Calculated properties

formula; symmetry; case; theory; remark; result
monoclinic Sr2ZnWO6; -; La_{Sr}; r2SCAN with HSE06 band edges; "further charges may be stable; The perfect crystal gains by a distortion that a defect or a carrier set off in another calculation, so it is probably unstable at 0 K, and these numbers are for the undistorted form"; luminescence band width at 300 K for capture of a hole by the defect with charge 0 0.65 eV
BaLaAgSe2S; Cmcm, No. 63; V_{Se}; r2SCAN+rVV10 with HSE06 band edges; further charges may be stable; PL band width W(300 K) for electron capture by the +2 state 0.43 eV
Cs2Ba3Cu2Sb2S10; C2/m, No. 12; P_{S}, site 8j at 0.06 0.14 0.74; r2SCAN+rVV10 with HSE06 band edges; -; luminescence band width at 300 K for capture of a hole by the defect with charge -1 0.35 eV
YOF; Pnma, No. 62; Ni_{Y}; r2SCAN with HSE06 band edges; -; PL band width W(300 K) for electron capture by the 0 state 0.80 eV
AuInS; P21/c; In on S's site; r2SCAN with HSE06 band edges; further charges may be stable; luminescence band width at 300 K for capture of a hole by the defect with charge +2 0.22 eV
scandium gallium nitride (ScGa3N4); Cm, No. 8; V_{N}, site 2a at 0.06 0 0.71; DD-RSH-CAM; further charges may be stable; PL band width W(300 K) for electron capture by the +2 state 0.55 eV
MgP4; P21/c; S on P's site, site 4e at 0.25 0.21 0.75; r2SCAN with HSE06 band edges; -; luminescence band width at 300 K for capture of a hole by the defect with charge 0 0.42 eV
YB3O6; Ibam; interstitial Y; r2SCAN with HSE06 band edges; -; luminescence band width at 300 K for capture of a hole by the defect with charge 0 0.70 eV
La3CuSnSe7; P63; N on Se's site, site 2b at 1/3 2/3 0.19; r2SCAN+rVV10 with HSE06 band edges; further charges may be stable; PL band width W(300 K) for electron capture by the 0 state 0.30 eV
bismuth indium sulfide (BiInS3); Pnma, No. 62; N_{S}, site 4c at 0.31 0.25 0.71; r2SCAN+rVV10 with HSE06 band edges; -; PL band width W(300 K) for electron capture by the 0 state 0.43 eV
Ca5Si2N6; C2/m; Fe on Ca's site, site 4i at 0.09 0 0.71; r2SCAN with HSE06 band edges; -; PL band width W(300 K) for electron capture by the +1 state 0.63 eV
orthorhombic La2TiO5; -; Nb_{Ti}; r2SCAN with HSE06 band edges; -; luminescence band width at 300 K for capture of a hole by the defect with charge 0 0.65 eV